First-principles data

According to DFT (r2SCAN), AgH3C5O3S (P-1, No. 2) has a static dielectric constant ε_0 of 5.1.

According to r2SCAN and r2SCAN+rVV10, AgBiSnS4 (Imma) has a static dielectric constant ε_0 of 21.7.

At the DFT (r2SCAN) level, orthorhombic AgSCN (Pnnm) shows a static dielectric constant ε_0 of 7.4.

According to DFT (r2SCAN), K2H6SiO6 (R-3, No. 148) has a static dielectric constant ε_0 of 5.9.

At the DFT-PBEsol level, HfRhAs (F-43m, No. 216) (same cell size and shape as TiRhAs) (remark: doubtful) shows a static dielectric constant ε_0 of 19.9.

At the r2SCAN+D3(BJ)-ATM level, alpha-BeO ([1-100], [11-20] shear strain component = +4.5%) shows a static dielectric constant ε_0 of 6.9. Experiment gives unstrained BeO (wurtzite, P63mc) a static permittivity of 6.5 (293 K, at 1 MHz).

At the DFT (r2SCAN) level, Rb2Zr(IO3)6 (R-3, No. 148) shows a static dielectric constant ε_0 of 13.9.

At the DFT (r2SCAN) level, Ba2SrCaS4 (Cmmm, No. 65) shows a static dielectric constant ε_0 of 17.1.